Calculated properties

At the HSE06 + spin-orbit coupling level, hole transport in 2H-MoSe2 shows a max. power factor/τ (Seebeck magnitude ≥ 100 μV/K, T = 300 K) of 4.4 ×10¹⁰ W/(m K² s) and a max. power factor/τ (Seebeck magnitude ≥ 100 μV/K, T = 600 K) of 21 ×10¹⁰ W/(m K² s).